Calculated properties

C<sub>16</sub>H<sub>12</sub>N<sub>8</sub>S<sub>2</sub> (space group P-1) | MACE-MPA-0+D3(BJ) (machine-learned potential) | cell volume V (38 atoms) 417.8 Å³ | volume per atom 10.99 Å³
antiperovskite InSc<sub>3</sub>N | GGA-PBEsol | conventional cell volume (5 atoms) 86.33 Å³
HgNiYGe<sub>2</sub> (space group I-4m2) | r²SCAN | unit cell volume 185.9 Å³ | number of formula units Z 2
Al<sub>5</sub>CuRe<sub>8</sub> (space group P4mm) | r²SCAN | conventional cell volume 391.7 Å³ | number of atoms in the cell 28
ZrSiTe (space group P4/nmm) | r2SCAN+rVV10 | volume of the unit cell 134.0 Å³ | number of atoms in the cell 6 | volume per atom 22.33 Å³
InCs<sub>4</sub>I<sub>5</sub> (space group I4) | r2SCAN+rVV10 | unit cell volume (Z = 2) 1065 Å³
B<sub>2</sub>NP (space group P-6m2) | optB88-vdW | unit cell volume (4 atoms) 49.71 Å³ | volume per atom 12.43 Å³
Sc<sub>2</sub>MgO<sub>4</sub> (space group I4/mmm) | r²SCAN | volume of the unit cell 151.0 Å³ | number of atoms in the cell 14
AuRb<sub>2</sub>F (space group R-3m) | GGA-PBEsol | volume of the conventional unit cell (hexagonal axes) 352.4 Å³ | number of atoms in the cell 12 | volume per atom 29.37 Å³
AlB2-type TaB2 (space group P6/mmm) | PET-OMAD-S (machine-learned potential) | unit cell volume 27.10 Å³ | number of atoms in the cell 3
In4NPBi2 (space group P3m1) | GGA-PBEsol | cell volume 207.2 Å³ | number of atoms in the cell 8 | volume per atom 25.90 Å³
MgBa<sub>2</sub>B<sub>6</sub>O<sub>12</sub> (space group R-3) | MACE-MPA-0 (machine-learned potential) | volume of the conventional unit cell (hexagonal axes, 63 atoms) 765.0 Å³ | volume per atom 12.14 Å³
In<sub>3</sub>CuP<sub>2</sub>S<sub>2</sub> (space group P-4m2) | r2SCAN+SOC | unit cell volume (Z = 1) 187.5 Å³
Mn6IrNiN2 (space group P4/mmm) | PET-OMat-S (machine-learned potential) | unit cell volume 111.8 Å³ | number of atoms in the cell 10
IrRbSi (space group P4/nmm) | optB86b-vdW | cell volume 149.9 Å³ | number of atoms in the cell 6
rock-salt ScS | LDA | volume of the unit cell 132.3 Å³ | number of atoms in the cell 8